Simulation summary

Within PET-OMAD-S (machine-learned potential), InGaP2 [P3m1] (+3.6% uniaxial strain along [0001], other dimensions held) is found to have an elastic strain energy of 13.25 meV per atom and a tension-positive uniaxial stress of 5.012 GPa. gamma-AlTi [#123] (+3% biaxial strain in the (001) plane) was studied in DFT (LDA) (remark: doubtful), where its elastic strain energy equals 12.80 meV per atom. Within vdW-DF-cx, HNSr2 [#166] (+2.4% uniaxial strain along [11-20], other dimensions held) is found to have an elastic strain energy of 3.706 meV per atom and a tension-positive uniaxial stress of 2.472 GPa. 2H-CSi (+1% biaxial strain in the (10-10) plane) was studied in r²SCAN+rVV10, where its elastic strain energy equals 3.519 meV per atom and its mean biaxial stress (tension positive) equals 5.652 GPa. zinc-blende CdS [F-43m] (-1.2% biaxial strain in the (001) plane) was studied in PET-OMAD-S (machine-learned potential), where its elastic strain energy equals 1.068 meV per atom and its mean biaxial stress (tension positive) equals -0.573 GPa. Within DFT (PBE), alpha-GeTe [R3m] (-3% uniaxial strain along [1-100], other dimensions held) is found to have an elastic strain energy of 6.987 meV per atom and a tension-positive uniaxial stress of -2.608 GPa. Within DFT (r2SCAN), alpha-MgH2 [P42/mnm] (+2.25% shear strain between [001] and [100]) is found to have an elastic strain energy of 0.652 meV per atom and a shear component of the stress tensor of 0.927 GPa. Within DFT (PBEsol), Li [#225] (+3.6% biaxial strain in the (110) plane) (remark: doubtful) is found to have an elastic strain energy of 3.310 meV per atom.